DFT results

- PtMnO<sub>4</sub> (P2<sub>1</sub>/c, monoclinic): r2SCAN+U Néel temperature 49 K, magnetic transition temperature (MFA) 72 K, Weiss temperature -16 K, width of the magnon spectrum 21 meV, maximum magnon propagation speed 5.6 km s⁻¹, lowest magnon velocity 1.7 km s⁻¹
- CrFeLi<sub>4</sub>O<sub>6</sub> (P1, triclinic): r2SCAN+U Néel temperature 61 K, magnetic transition temperature (MFA) 126 K, Weiss temperature 26 K, width of the magnon spectrum 41 meV, maximum magnon propagation speed 4.2 km s⁻¹, lowest magnon velocity 1.5 km s⁻¹
- Ga<sub>2</sub>Zr<sub>3</sub> (P4/mbm, tetragonal): r2SCAN Néel temperature 344 K, magnetic transition temperature (MFA) 406 K, Weiss temperature 36 K, width of the magnon spectrum 189 meV, lowest magnon velocity 44 km s⁻¹
- Cl4FK2Ti (P4/mmm): r2SCAN+U+rVV10 Néel temperature 2.5 K, magnetic transition temperature (MFA) 3.6 K, Weiss temperature -3.6 K, width of the magnon spectrum 1.8 meV, maximum magnon propagation speed 1.3 km s⁻¹, lowest magnon velocity 0.50 km s⁻¹
- MoFeBa<sub>2</sub>O<sub>6</sub> (Immm, orthorhombic): r2SCAN+U Néel temperature 15 K, magnetic transition temperature (MFA) 27 K, Weiss temperature -34 K
- CoSc (Cmcm, orthorhombic): r2SCAN Néel temperature 419 K, magnetic transition temperature (MFA) 1150 K, Weiss temperature 844 K
- VRa<sub>2</sub>Cl<sub>6</sub> (P2<sub>1</sub>/c, monoclinic): r2SCAN+U+rVV10 Néel temperature 1.6 K, magnetic transition temperature (MFA) 3.5 K, Weiss temperature -9.6 K, width of the magnon spectrum 1.1 meV, maximum magnon propagation speed 0.85 km s⁻¹
- BaMnB<sub>2</sub>O<sub>6</sub> (R-3, rhombohedral): r2SCAN+U Néel temperature 27 K, magnetic transition temperature (MFA) 43 K, Weiss temperature 41 K, width of the magnon spectrum 11 meV, maximum magnon propagation speed 0.70 km s⁻¹, lowest magnon velocity 0.20 km s⁻¹
- VRbP<sub>2</sub>S<sub>7</sub> (C2, monoclinic): r2SCAN+rVV10 Néel temperature 6.7 K, magnetic transition temperature (MFA) 12 K, Weiss temperature -14 K, width of the magnon spectrum 3.7 meV, maximum magnon propagation speed 2.4 km s⁻¹, lowest magnon velocity 0.80 km s⁻¹
- NiCaRb<sub>2</sub>F<sub>6</sub> (Fm-3m, cubic): r2SCAN+U Néel temperature 0.92 K, magnetic transition temperature (MFA) 1.2 K, Weiss temperature -1.1 K, width of the magnon spectrum 0.33 meV
- IrRbPoO<sub>6</sub> (P312, trigonal): r2SCAN Néel temperature 409 K, magnetic transition temperature (MFA) 827 K, Weiss temperature 827 K, width of the magnon spectrum 321 meV
- ZnCuNiV (P4mm, tetragonal): r2SCAN (remark: The state that began with all its spins parallel has lost its moments, and lies 44 meV per spin above this order in r2SCAN, which is far less than parallel spins do in the model. So its spins don't follow the model, and none of these values can be relied on) Néel temperature 252 K, magnetic transition temperature (MFA) 355 K, Weiss temperature -338 K, width of the magnon spectrum 139 meV
- Cr<sub>2</sub>SrF<sub>6</sub> (C2/m, monoclinic): r2SCAN+U Néel temperature 16 K, magnetic transition temperature (MFA) 41 K, Weiss temperature -6.3 K, width of the magnon spectrum 6.7 meV, maximum magnon propagation speed 1.4 km s⁻¹, lowest magnon velocity 0.29 km s⁻¹
- CoBF<sub>5</sub> (C2/c, monoclinic): r2SCAN+U Néel temperature 6.2 K, magnetic transition temperature (MFA) 21 K, Weiss temperature -21 K, width of the magnon spectrum 3.8 meV, maximum magnon propagation speed 2.0 km s⁻¹, lowest magnon velocity 0.43 km s⁻¹
- PtV4S8 (P63/mmc): r2SCAN Néel temperature 122 K, magnetic transition temperature (MFA) 160 K, Weiss temperature 40 K, width of the magnon spectrum 153 meV, maximum magnon propagation speed 41 km s⁻¹
- SnFeF<sub>4</sub> (P2<sub>1</sub>/c, monoclinic): r2SCAN+U Néel temperature 10 K, magnetic transition temperature (MFA) 21 K, Weiss temperature -24 K